Computed values

When InSb2Se3S3 in P-3m1 is calculated with r2SCAN+rVV10, the unit cell volume is 464.0 Å³, the number of formula units Z is 2 and the volume per atom is 25.78 Å³. We ran PBEsol on vanadyl phosphate in C2/m and found that its unit cell volume is 331.0 Å³ and its number of atoms in the cell is 28. When Hf2TeSe7 in Pm is calculated with HSE06, the unit cell volume is 254.5 Å³ and the number of atoms in the cell is 10. We ran r2SCAN+rVV10 on TiIr2O7 in P21/c and found that its unit cell volume (40 atoms) is 428.4 Å³. We ran r2SCAN on Tl2AlInSe4 in I-42m and found that its unit cell volume (16 atoms) is 444.8 Å³. When Pb2TiHfO6 in P4mm is calculated with r2SCAN, the unit cell volume is 134.8 Å³ and the number of formula units Z is 1. When cubic germanium monosulfide in Fm-3m is calculated with PBEsol, the unit cell volume is 152.1 Å³ and the number of atoms in the cell is 8. We ran optB86b-vdW on C14 Laves phase NbFe2 in P63/mmc and found that its unit cell volume is 151.1 Å³ and its number of atoms in the cell is 12. We ran PBEsol on Co3Fe in Pm-3m and found that its unit cell volume (4 atoms) is 42.59 Å³. We ran PBEsol on IrRh2NiAl4 in Pmm2 and found that its unit cell volume is 103.4 Å³ and its number of formula units Z is 1. When CeNi9Ge4 in I4/mcm is calculated with r2SCAN, the unit cell volume is 726.3 Å³ and the number of atoms in the cell is 56. We ran PBEsol on LaRu2Si2 in I4/mmm and found that its unit cell volume is 173.6 Å³ and its number of atoms in the cell is 10. We ran r2SCAN on Au4AlGe in C2/c and found that its unit cell volume (24 atoms) is 432.5 Å³ and its volume per atom is 18.02 Å³. We ran r2SCAN+U on FeV2O6 in P21/c and found that its unit cell volume (Z = 8) is 1003 Å³. We ran r2SCAN on CoAl5 in I4/mcm and found that its unit cell volume (Z = 4) is 367.0 Å³ and its volume per atom is 15.29 Å³. When Cs3Pb2I7 in I4/mmm is calculated with r2SCAN+rVV10, the unit cell volume (24 atoms) is 1222 Å³ and the volume per atom is 50.90 Å³. When La4CoSn in F-43m is calculated with r2SCAN, the unit cell volume (Z = 16) is 2840 Å³. When CdZnSe2 in Cm is calculated with HSE06, the unit cell volume is 414.6 Å³ and the number of formula units Z is 4. When Tb2FeSi2 in C2/m is calculated with r2SCAN, the unit cell volume is 391.0 Å³ and the number of formula units Z is 4. We ran MACE-MPA-0+D3(BJ) (machine-learned potential) on Mg2SnSiO6 in R3 and found that its unit cell volume (hexagonal axes) is 303.2 Å³ and its number of formula units Z is 3. When Ca3Ir4Al7 in C2/m is calculated with r2SCAN, the unit cell volume is 510.4 Å³ and the number of formula units Z is 2. When GdRhSi3 in I4mm is calculated with r2SCAN, the unit cell volume is 170.0 Å³ and the number of formula units Z is 2. When LiY2Ir2I2 in R-3m is calculated with r2SCAN+rVV10, the unit cell volume (hexagonal axes) is 559.2 Å³, the number of atoms in the cell is 21 and the volume per atom is 26.63 Å³. When orthorhombic calcium chloride in Pnnm is calculated with PET-MAD-S 1.6 (machine-learned potential), the unit cell volume is 168.9 Å³, the number of atoms in the cell is 6 and the volume per atom is 28.15 Å³. When Gd4Pt3Bi4 in P-43m is calculated with r2SCAN, the unit cell volume is 297.9 Å³, the number of atoms in the cell is 11 and the volume per atom is 27.08 Å³. When Rb2VNbO6 in Fm-3m is calculated with r2SCAN, the unit cell volume (Z = 4) is 492.4 Å³. We ran r2SCAN on Co3NiAg2Al6 in I4mm and found that its unit cell volume (24 atoms) is 314.4 Å³ and its volume per atom is 13.10 Å³. When Ta2Ru3IrCo2 in Pmm2 is calculated with r2SCAN, the unit cell volume (Z = 1) is 109.9 Å³. We ran r2SCAN on Na2La4Ta2S11O in P1 and found that its unit cell volume (20 atoms) is 455.2 Å³. We ran r2SCAN on ZrTi2Ga4 in I4/mmm and found that its unit cell volume is 231.4 Å³ and its number of formula units Z is 2. We ran r2SCAN on PtTi3N2 in P63/mmc and found that its unit cell volume (12 atoms) is 139.7 Å³. When Yb4OF6 in P42/nmc is calculated with r2SCAN, the unit cell volume is 328.5 Å³ and the number of atoms in the cell is 22.